DFT results

r²SCAN+rVV10 run on ordered CdTe0.8S0.2 (I-4, No. 82) finished: volume of the conventional unit cell = 648.6 Å³, number of atoms in the cell = 20
HSE12s+SOC run on Rh3Zn2Sb (P-3m1, No. 164) finished: volume of the conventional unit cell = 86.10 Å³, number of formula units Z = 1
PBEsol run on Mn2FePd6 (Fmmm, No. 69) (remark: not the ground state) finished: conventional cell volume = 508.2 Å³, number of formula units Z = 4
r²SCAN+rVV10 run on Cs2OsO4Cl2 (R3m, No. 160) finished: volume of the unit cell (hexagonal axes, 27 atoms) = 772.2 Å³
r2SCAN run on HfGaAlSi (I-4m2) finished: unit cell volume (Z = 2) = 128.8 Å³
HSE12 run on Ba3GeO5 (P-43m, No. 215) finished: unit-cell volume = 171.3 Å³, number of formula units Z = 1
r2SCAN run on Ga3As2P (I-4m2) finished: cell volume V (12 atoms) = 262.6 Å³, volume per atom = 21.88 Å³
SevenNet-l3i5 (machine-learned potential) run on Hf3ZrN4 (Pm-3m, No. 221) finished: unit-cell volume = 94.49 Å³, number of formula units Z = 1, volume per atom = 11.81 Å³
PBEsol run on Si3C2Ge (Cm, No. 8) finished: volume of the unit cell = 316.9 Å³, number of formula units Z = 4, volume per atom = 13.20 Å³
SevenNet-0+D3(BJ) (machine-learned potential) run on K2ClBr (P-1, No. 2) finished: cell volume V = 262.9 Å³, number of formula units Z = 2
MACE-MPA-0 (machine-learned potential) run on PtAgCu3 (R3m, No. 160) finished: unit cell volume (hexagonal axes) = 211.3 Å³, number of formula units Z = 3
r2SCAN run on Ba2CuF7 (C2/c, No. 15) finished: volume of the unit cell (Z = 4) = 631.2 Å³, volume per atom = 15.78 Å³
r2SCAN run on WVSiGe (Pmm2, No. 25) finished: cell volume V (Z = 2) = 116.4 Å³
r2SCAN run on V4CrGa3 (P4/mmm) finished: unit cell volume = 114.6 Å³, number of formula units Z = 1
r2SCAN run on TaPtNiCu (I-4m2, No. 119) finished: unit-cell volume = 109.3 Å³, number of formula units Z = 2
SCAN+rVV10 run on MgTl2SiTe4 (I-42m, No. 121) finished: cell volume = 502.2 Å³, number of formula units Z = 2
r2SCAN run on Pt4Pd5Au3 (Cm, No. 8) finished: volume of the unit cell = 374.9 Å³, number of formula units Z = 2
PET-OMat-S (machine-learned potential) run on PbZrO3 (R-3, No. 148) finished: volume of the conventional unit cell (hexagonal axes, 30 atoms) = 547.4 Å³, volume per atom = 18.25 Å³
r²SCAN+rVV10+SOC run on Sn6Si3Ge (R3m, No. 160) finished: unit cell volume (hexagonal axes) = 860.9 Å³, number of formula units Z = 3
HSE06 run on Ti2V2C3N (R-3m, No. 166) finished: cell volume (hexagonal axes, 24 atoms) = 219.1 Å³, volume per atom = 9.130 Å³
r²SCAN+rVV10 run on Na2AlIO6 (Fm-3m, No. 225) finished: conventional cell volume (Z = 4) = 416.0 Å³, volume per atom = 10.40 Å³
HISS run on HfTiNS (R3m, No. 160) finished: volume of the conventional unit cell (hexagonal axes, Z = 3) = 156.4 Å³
r2SCAN run on beta-NiMn finished: unit cell volume (Z = 1) = 24.84 Å³
PBEsol run on MgNiF4 (Cmmm) finished: unit cell volume (12 atoms) = 131.2 Å³, volume per atom = 10.93 Å³